Simulation summary

compound  symmetry  theory  remark  magnetic moment [μB per formula unit]
Sr2MnO3  C2/m  OFR2  another spin order may be lower  3.36